Calculated properties

Formula  Symmetry  Case  Method  Remark  E_f [eV/atom]
YScAu2Cd2  P4mm, no. 99  (4+4) SL  PET-OMat-S (machine-learned potential)  -  -0.5
2H-AgGaO2  P63/mmc, no. 194  -  DFT (LDA)  doubtful: it includes the strain energy of another functional's geometry  -1.5
Y6As2PTe3  C2/m, no. 12  -  r²SCAN+rVV10  -  -1.8
K3USb3Se8  R-3m  -  r²SCAN+rVV10  -  -0.9
NaCaIrH6  P4/nmm  -  optB88-vdW  -  -0.7
Y3Ni4Zn2  C2/m  -  DFT-r2SCAN  -  -0.3
Sr2BeMnO5  Imma, no. 74  -  DFT-r2SCAN  -  -2.7
TiMoPtSi3  Amm2, no. 38  -  PET-OMat-S (machine-learned potential)  -  -0.4
Li2Mn5Al3  R-3m, no. 166  -  DFT-r2SCAN  -  -0.1
Ga7P3As3Sb  R3m, no. 160  -  DFT-PBEsol  -  -0.3
ZrTi4Mn  C2/m  -  DFT-HSE06  doubtful: it includes the strain energy of another functional's geometry  0.2
SrSbS3  C2/m, no. 12  -  r²SCAN+rVV10  -  -1.1
Mg2PtGaO6  R3, no. 146  -  DFT-r2SCAN  -  -1.8
spinel V3O4  -  -  DFT-r2SCAN  -  -2.5
MgZnS2  Pmc21, no. 26  -  WC  doubtful: it includes the strain energy of another functional's geometry  -1.1
HgIn4Te2Se  P2/m, no. 10  -  r²SCAN+rVV10  -  -0.3
AgNi2VS4  P-42m, no. 111  -  optB86b-vdW  doubtful: it includes the strain energy of another functional's geometry  -0.6
Ce(SH)2Cl  P21/m  -  DFT-r2SCAN  -  -1.4
C13H12O2S2  P21  -  r²SCAN+rVV10  -  -0.1
FeSnF6  P-1  -  r²SCAN+U  -  -2.7
Pd2SnAs  P21/c, no. 14  -  DFT-r2SCAN  -  -0.4
CsAgYBr5  C2/c, no. 15  -  r²SCAN+rVV10  -  -1.7
Tl2TeI6  P21/c, no. 14  -  r²SCAN+rVV10  -  -0.4
MoSi2O7  P21, no. 4  -  r²SCAN+rVV10  -  -2.6
Sc2Ag3Au  P4mm, no. 99  -  DFT-r2SCAN  -  -0.5
Zr3S2Se4  P3m1  -  DFT (LDA)  doubtful: it includes the strain energy of another functional's geometry  -1.4
BaOs2P2  I4/mmm, no. 139  -  DFT-r2SCAN  -  -0.8
orthorhombic AgNbO3  Pbcm, no. 57  -  DFT-r2SCAN  -  -2.1
Au2SnF8  P-1, no. 2  -  r²SCAN+rVV10  -  -1.8
Bi3SbS6  P21/m, no. 11  -  r²SCAN+rVV10  -  -0.4
Fe6CN2  C2/m, no. 12  -  DFT-r2SCAN  -  0.1
Pd10Au11Sn3  P4mm  -  DFT-r2SCAN  -  -0.2